{"compound": "Co3NiCu2", "space_group": "Pm, monoclinic", "method": "HSE06", "remark": "another spin order may be lower", "total spin moment [μB/formula unit]": 7.17}
{"compound": "DyV8O12", "space_group": "Imm2, orthorhombic", "method": "r2SCAN+U", "remark": "4f moments left out", "total magnetic moment per formula unit [μB]": 0.00}
{"compound": "Sc2ZrN3", "space_group": "P-3m1, trigonal", "method": "r2SCAN", "total magnetic moment [μB per formula unit]": 0.00}
{"compound": "Fe5NiSi2", "space_group": "P-4m2", "method": "AM05", "net magnetic moment per formula unit [μB]": 9.37}
{"compound": "CeIr2", "space_group": "Fd-3m", "method": "r2SCAN+rVV10", "net magnetic moment per formula unit [μB]": 0.31}
{"compound": "Sc3NiC4", "space_group": "Immm, orthorhombic", "method": "LDA", "net magnetic moment [μB/formula unit]": 0.00}
{"compound": "Co4Pt", "space_group": "I4/m, tetragonal", "method": "r2SCAN+rVV10", "magnetic moment per formula unit [μB]": 8.03}
{"compound": "CuFe5N4", "space_group": "P4/mmm, tetragonal", "method": "r2SCAN", "total magnetic moment per formula unit [μB]": 1.6}